formula; space group; case; functional; remark; result; expt.
HfB₂(0001)/Pr₂O₂Se(0001) contact; -; -; r2SCAN+rVV10 with HSE06 band edges; "this method failed a lab check: a barrier's change between two metals on one substrate; 4f levels left out"; "ΦBn 0.47 eV; ΦBp 2.53 eV"; -
kesterite CZTSe; -; shear strain of +4.5% between the [110] and [001] directions; DFT-r2SCAN; -; lowest zone-centre optic mode frequency (negative when imaginary) 60.73 cm^-1; -
Mg₂IrSn₂; C2/m; -; DFT-r2SCAN; -; DOS(EF) 0.36 per eV per atom; -
Li₂MnSnS₄; Pc; 300 K; DFT-r2SCAN; -; "median phonon mean free path for heat conduction 96 nm; median group speed of heat-conducting phonon modes 2.1 km s⁻¹; thermal-conductivity-weighted median phonon lifetime 40 ps"; -
Y₃Cu₄Si₄; C2/m; Co_Cu center, sublattice concentration 1/12; DFT-PBEsol; -; energy of substitution 0.12 eV; -
KWF₅; C2/c; -; r2SCAN+U; -; "highest spin moment in any atom-centred sphere 0.90 μ_B; average spin splitting within 1 eV below the valence band maximum 0.002 eV; avg. spin splitting (CBM to CBM + 1 eV) 0.016 eV; energy of the lowest competing magnetic order relative to the lowest altermagnetic order 0.0 meV per magnetic atom"; -
Ba₆EuCl₂F₁₂; P6̄; -; DFT-r2SCAN; -; me* 0.67 m0; -
MgBeSe₂; I4̄2d; 600 K; DFT-r2SCAN; -; "median phonon mean free path for heat conduction 48 nm; median group speed of heat-conducting phonon modes 2.7 km s⁻¹; thermal-conductivity-weighted median phonon lifetime 17 ps"; -
ordered TlI₀.₄Cl₀.₆; C2/m; -; r2SCAN+rVV10; -; "hole mass along an axis tilted 14° from [101] 0.46 m0; hole mass along an axis tilted 11° from [101̄] 0.73 m0; mh* along b 1.2 m0"; -
MgS (magnesium sulfide); P6₃mc; -; r2SCAN+D3(BJ); -; calculated bandgap energy 4.16 eV; -
HoRhGe; Pnma; -; DFT-r2SCAN; -; "reflectance at 450 nm 43 %; reflectance at 550 nm 47 %; reflectance at 633 nm 42 %; reflectance at 650 nm 42 %"; -
Sr₃Ag₂Cu₂P₄; P3̄m1; -; DFT-r2SCAN; -; lowest zone-centre optic mode frequency (negative when imaginary) 37.39 cm^-1; -
ThTe₂ (thorium ditelluride); P3̄m1; -; DFT-r2SCAN; -; "ρ 6.38 g/cm^3; signed distance to the hull of all other phases (positive above) 19 meV/atom; energy of cohesion 4.89 eV per atom"; -
Cu₃In₃SiSe₈; P4̄; -; r2SCAN+rVV10 shifted to the HSE06 gap; -; "static refractive index n(0) 2.81; high-frequency dielectric constant ε∞ 7.88; n at 589 nm 3.15; birefringence in the long-wavelength limit 0.073; birefringence (λ = 589 nm) 0.038; E_onset (direct absorption, α = 1/μm) 1.45 eV"; -
InAlP (6.25% In)/GaAsP (43.75% P) heterojunction, strained to In₀.₀₆₂₅Al₀.₉₃₇₅P (001); -; -; HSE06 + spin-orbit coupling; -; "conduction-band edge of GaAs₀.₅₆₂₅P₀.₄₃₇₅ above that of In₀.₀₆₂₅Al₀.₉₃₇₅P 0.572 eV; valence-band edge of In₀.₀₆₂₅Al₀.₉₃₇₅P above that of GaAs₀.₅₆₂₅P₀.₄₃₇₅ -0.922 eV; calculated energy gap of In₀.₀₆₂₅Al₀.₉₃₇₅P 2.228 eV; calculated energy gap of GaAs₀.₅₆₂₅P₀.₄₃₇₅ 1.877 eV"; -
C16H11N3O2; P-1; -; r2SCAN + spin-orbit coupling; -; "valence-band spin splitting 0.00 meV; valence-band spin-splitting coefficient α 0.00 eV Å; magnitude of the conduction-band spin splitting 0.00 meV; conduction-band spin-splitting coefficient α 0.00 eV Å"; -
orthorhombic yttrium barium copper oxide; -; -; vdW-DF-cx; -; "longitudinal sound speed cl 5.72 km s⁻¹; transverse speed of sound 3.10 km s⁻¹; Debye characteristic temperature 434 K"; "longitudinal speed of sound = 4.2 km/s (ceramic, 300 K), transverse speed of sound = 2.6 km/s (ceramic, 300 K), Debye temperature = 383 K (calorimetric, from T^3 term at 6-12 K; oxygen-deficient, O7-δ)"
Ca₃In₂P₄; Pnnm; -; DFT-r2SCAN; -; "shear modulus μ 36.6 GPa; modulus of elasticity 89.8 GPa; Poisson ratio (ν) 0.23; ρ 3.64 g/cm^3; bulk modulus −V(∂P/∂V) 53.0 GPa; universal anisotropy 0.39"; -
FeNb₅O₁₄; P1̄; -; DFT-r2SCAN; -; "shear modulus μ 53 GPa; modulus of elasticity 142 GPa"; -
LiF₂; P1̄; -; DFT-PBEsol; without LO-TO splitting; top zone-centre optical mode 743 cm^-1; -
ordered Mg₀.₈Zn₀.₂Se; R3m; Zn_Se center, on the 3a site, fractional coordinates 0, 0, 0.95; r2SCAN+rVV10 with HSE06 band edges; further charges may be stable; "ZPL position for hole capture by a center of charge 0 2.00 eV; relaxation energy E_rel (hole capture, initial charge 0) 0.46 eV; emission peak energy for radiative hole capture in charge state 0 1.54 eV; PL band width W(300 K) for hole capture by the 0 state 0.39 eV"; -
LaAuH; P4/nmm; -; DFT-r2SCAN; -; "average Bader charge of La 1.67 e; average Bader charge of Au -0.98 e; average Bader charge of H -0.70 e"; -
24R-silicon carbide; -; P_Si center, on the 3a site, fractional coordinates 0, 0, 0.46; r2SCAN with HSE06 band edges; -; "(+1/0) thermodynamic transition level above the valence band edge 2.54 eV; (+1/0) thermodynamic transition level below the conduction band edge 0.06 eV"; "SiC (4H, P63mc): defect level below the conduction band = 93 meV (for P, 300 K, donor, cubic site); SiC (6H, P63mc): defect level below the conduction band = 70 meV (for P, donor, one of two levels)"
WMoO6; Amm2; -; r2SCAN shifted to the HSE06 gap; -; "static refractive index n(0) 2.27; high-frequency dielectric constant ε∞ 5.15; n at 589 nm 2.38; birefringence in the long-wavelength limit 0.197; birefringence (λ = 589 nm) 0.255; constringence 15"; -